1. BaTe2(112) [I4/mcm] with a Ca2GeO4(100) [Pnma] overlayer: r²SCAN+rVV10 with HSE06 band edges VBO (Ca2GeO4 relative to BaTe2) -4.23 eV, CBO (Ca2GeO4 relative to BaTe2) 0.15 eV
2. YNiBi(110) [F-43m] with a Ga2AsP(100) [P-4m2] [zincblende (110)] overlayer: r²SCAN+rVV10 with HSE06 band edges VBO (Ga2AsP relative to YNiBi) -0.718 eV, CBO (Ga2AsP relative to YNiBi) 0.823 eV
3. P-3m1 La2O3(0001) on P63/m Si3N4(0001): r²SCAN+rVV10 with HSE06 band edges VBO (La2O3 relative to Si3N4) -2.13 eV, CBO (La2O3 relative to Si3N4) -2.65 eV
4. ZnSiAs2(100) [I-42d] with a LaYO3(110) [Pnma] overlayer: r²SCAN+rVV10 with HSE06 band edges VBO (LaYO3 relative to ZnSiAs2) -2.31 eV, CBO (LaYO3 relative to ZnSiAs2) 2.35 eV
5. Si(111) [Fd-3m] with a Ta3N5(001) [Cmcm] overlayer: r²SCAN+rVV10 with HSE06 band edges VBO (Ta3N5 relative to Si) -1.16 eV, CBO (Ta3N5 relative to Si) -0.0436 eV
6. LiRhO2(10-14) [R-3m] with a Mg2Ge(110) [Fm-3m] overlayer: r²SCAN+rVV10 with HSE06 band edges VBO (Mg2Ge relative to LiRhO2) 1.12 eV, CBO (Mg2Ge relative to LiRhO2) -1.84 eV
7. Cu2ZnSnS4(100) [I-4] with a ZnSe(100) [F-43m] overlayer: r²SCAN+rVV10 with HSE06 band edges VBO (ZnSe relative to Cu2ZnSnS4) -0.319 eV, CBO (ZnSe relative to Cu2ZnSnS4) 0.693 eV
8. InP(110) [F-43m] with a SrN6(011) [Fddd] overlayer: r²SCAN+rVV10 with HSE06 band edges VBO (SrN6 relative to InP) -2.10 eV, CBO (SrN6 relative to InP) 1.43 eV
9. F-43m AlP(110) on R-3 ZnPtF6(01-12): r²SCAN+rVV10 with HSE06 band edges VBO (AlP relative to ZnPtF6) 2.12 eV, CBO (AlP relative to ZnPtF6) 0.11 eV
10. Al2O3(0001) [R-3c] with a TlBiTe2(01-12) [R-3m] overlayer, coincidence cell 2: r²SCAN+rVV10 with HSE06 band edges VBO (TlBiTe2 relative to Al2O3) 3.85 eV, CBO (TlBiTe2 relative to Al2O3) -4.15 eV
11. BaTe(100) [Fm-3m] with a Li2S(111) [Fm-3m] overlayer: r²SCAN+rVV10 with HSE06 band edges VBO (Li2S relative to BaTe) -1.00 eV, CBO (Li2S relative to BaTe) 1.28 eV
12. MoSe2(0001) [P63/mmc] with an AlAs(110) [F-43m] overlayer: r²SCAN+rVV10 with HSE06 band edges VBO (AlAs relative to MoSe2) -0.41 eV, CBO (AlAs relative to MoSe2) 0.17 eV